DFT results

| crystal | space group | method | bulk modulus B0 [GPa] |
|---|---|---|---|
| EuTl3 | Pm-3m | r²SCAN | 38 |